DFT results

r²SCAN predicts that Ba4Pt3 [I-43d] has a volume of 32 Å3/atom.
HSE06 gives rhombohedral CdZn$_{3}$Te$_{4}$ [R3m] a volume of 31 Å3/atom.
PBEsol gives Pb4SnS3Se2 [Imm2] a volume of 26 Å3/atom.
r²SCAN gives trigonal NiCu$_{2}$Al$_{3}$ [P$\bar{3}$m1] a volume of 12 Å3/atom.